DFT results

AgNO₂ (Imm2) / r²SCAN+rVV10 / nearest neighbours (N–O) 1.25 Å / nearest neighbours (Ag–N) 2.26 Å